Computed values

At the DFT-r2SCAN level, Zr6FeAl2 [P-62m] shows a per-atom electron population of the occupied Zr(4d) states of 3.1, a zirconium 4d band centre (filled states only, Fermi level at zero) of -1.47 eV, a per-atom electron population of the occupied Fe(3d) states of 6.9, an iron 3d band centre (filled states only, Fermi level at zero) of -1.97 eV, a per-atom electron population of the occupied Al(3p) states of 2.4 and an aluminum 3p band centre (filled states only, Fermi level at zero) of -1.95 eV.
At the r²SCAN+U level, MnLiNa₂F₆ [#14] shows a magnetic moment of 0.4 μB/atom.
According to r²SCAN with HSE06 band edges, a Sn self-interstitial in SnHf₃O₈ [#3] (optimal growth conditions for forming the defect) (remark: further charges may be stable) has a ΔHf (EF = E_VBM + Eg/2) of 3.05 eV.
At the r²SCAN with spin–orbit coupling level, Zn₅Rh₈B₄ [#65] (remark: The undoped crystal's own electrons and holes change the coefficient by 10 μV/K or more up to 10²¹ per cm³ at 300 K, up to 10²¹ at 600 K and up to 10²¹ at 900 K, and the second set's often at heavier doping and lower temperature too. Those values hang on the overlap, and on giving electrons and holes the same relaxation time. r2SCAN can close a real gap) shows a σaa/τ at zero doping and T = 300 K of 270 ×10¹⁸ per Ω m s, a σaa/τ at zero doping and T = 600 K of 270 ×10¹⁸ per Ω m s, a σaa/τ at zero doping and T = 900 K of 270 ×10¹⁸ per Ω m s, a σb/τ (undoped, 300 K) of 160 ×10¹⁸ per Ω m s, a σb/τ (undoped, 600 K) of 150 ×10¹⁸ per Ω m s and a σb/τ (undoped, 900 K) of 150 ×10¹⁸ per Ω m s.
According to r²SCAN+SOC, a substitutional Si impurity at the Al site (next to 1 Ni and 7 Ru) in Al₇NiRu₆ [#148] (on 1 of 14 sublattice sites) has an electronic density of states near the Fermi level (within about 0.4 eV) of 0.590 states/eV per atom.
At the DFT-r2SCAN level, Pt₃Ni₄Co [#123] shows a ΔEf of -0.1 eV per atom.
According to r²SCAN+rVV10, PaCaRb₂Se₄ [#10] has a modulus of the Pa atomic spin moment with SO coupling of 0.89 μB.
According to DFT-r2SCAN, Ga₃ZnNi₄ [#123] has an imaginary dielectric function ε2 (interband only) at 3 eV of 6.5 and an imaginary dielectric function ε2 (interband only) at 5 eV of 7.4.
At the r²SCAN+rVV10 with HSE06 band edges level, a substitutional F impurity at the Se site in ScSbSe₃ [#160] (Wyckoff 3a (0, 0, 0.38), at the chemical potential limit that most favors the defect) shows a ΔHf (EF = E_VBM + Eg/2) of 1.28 eV.
According to DFT (LDA), Cd₂Pb₃S₅ [#12] has a me* of 0.27 mₑ.
At the r²SCAN shifted to the HSE06 gap level, NpMgCa₂N₄ [#139] shows a photon energy hν at the 1 per micron onset of direct absorption of 3.44 eV, a computed absorption threshold measured from the band-gap energy of 0.51 eV, a photon energy hν at the 10 per micron onset of direct absorption of 3.55 eV, a direct optical absorption coefficient α at λ = 589 nm of 0.00 per μm and an ideal PCE at 0.5 μm absorber thickness (direct transitions only) of 1.7 %.
According to r²SCAN+rVV10, a sheet of PbAt₂ [#166] (2L) has a VBM depth below vacuum of 6.0 eV.